DFT results

crystal  space group  method  result
BiIn2SbSn2  P-4m2, #115  PBEsol  unit cell volume (6 atoms) 191.3 Å³
La3S4Sc  Pm-3m, #221  HSE06  volume of the unit cell (Z = 1) 189.2 Å³
As3CaW  C2/m, #12  r2SCAN  unit cell volume 506.6 Å³; number of atoms in the cell 20; volume per atom 25.33 Å³
Ge6InSe8  R-3, #148  r2SCAN+rVV10  unit-cell volume (hexagonal axes) 1135 Å³; number of formula units Z 3; volume per atom 25.22 Å³
AsCaNaO4  I-4, #82  WC  volume of the unit cell (Z = 2) 247.0 Å³
Al2Cl8Sr  I41/acd, #142  r2SCAN+rVV10  volume of the unit cell (Z = 8) 2595 Å³
AgMg2Pd  Fm-3m, #225  r2SCAN  unit cell volume 268.8 Å³; number of formula units Z 4
B4YZr  P6/mmm, #191  PET-OMat-S (machine-learned potential)  cell volume 66.72 Å³; number of formula units Z 1
K2Bi4S7  C2/c  r2SCAN  conventional cell volume (Z = 4) 1524 Å³
ZnCd3SSeTe2  Pmm2  Stillinger-Weber (force field)  volume of the unit cell 228.4 Å³; number of atoms in the cell 8
Ag3LaO5Sn  P2, #3  r2SCAN+rVV10  unit-cell volume (Z = 8) 1226 Å³
AlBO4Zn  I-4, #82  B1WC  volume of the unit cell 140.1 Å³; number of atoms in the cell 14; volume per atom 10.01 Å³
ordered Zn0.25Hg0.75Se  Cm, #8  HSE06  volume of the unit cell (16 atoms) 444.5 Å³
P2VW  Imm2, #44  optB88-vdW  cell volume 113.1 Å³; number of formula units Z 2
CdO2Zn  I41/amd, #141  PBEsol  cell volume 183.7 Å³; number of formula units Z 4
Fe7Ga  Im-3m  r2SCAN  unit cell volume 190.2 Å³; number of atoms in the cell 16; volume per atom 11.89 Å³
Cl6K2Ta  Fm-3m, #225  LDA  conventional cell volume (36 atoms) 856.7 Å³
LiNO3  R-3c, #167  MS2  conventional cell volume (hexagonal axes) 285.0 Å³; number of atoms in the cell 30
BiCl12Cs4Ta  P-3m1, #164  PBE  volume of the conventional unit cell (Z = 1) 677.9 Å³
Ba2O9SrTi3  Cmm2, #35  MACE-MPA-0 (machine-learned potential)  unit cell volume (30 atoms) 391.1 Å³; volume per atom 13.04 Å³
ErFeZn2  P1, #1  r2SCAN  unit cell volume 1397 Å³; number of atoms in the cell 80
Zr2MnIr2CuAl2  Fmm2  PBEsol  volume of the conventional unit cell 954.2 Å³; number of atoms in the cell 64
AsEuNa  P-62m, #189  r2SCAN  volume of the conventional unit cell 232.1 Å³; number of formula units Z 3
orthorhombic LaO3Sc  -  PW91  volume of the unit cell (Z = 4) 270.4 Å³; volume per atom 13.52 Å³
AsMg2N3  Cmc21, #36  r2SCAN  unit cell volume 287.3 Å³; number of atoms in the cell 24; volume per atom 11.97 Å³
Cu2GaS4Sr  I-42m, #121  r2SCAN  unit-cell volume (Z = 2) 316.6 Å³; volume per atom 19.79 Å³
GeMnO3  Pbca, #61  B3LYP  unit cell volume 1020 Å³; number of formula units Z 16
α-O2Pt  P-3m1, #164  LDA+U  volume of the unit cell (3 atoms) 32.51 Å³
Cl6CuU  Cm, #8  r2SCAN+rVV10  unit-cell volume 419.7 Å³; number of atoms in the cell 16; volume per atom 26.23 Å³
BiKTe2  R3m, #160  r2SCAN  unit-cell volume (hexagonal axes, 12 atoms) 450.0 Å³
Cs2Ge4O15Rb2Ta2  C2, #5  r2SCAN  unit cell volume (Z = 2) 868.0 Å³
La3GaO  Pm-3m  WC  unit cell volume (Z = 1) 120.8 Å³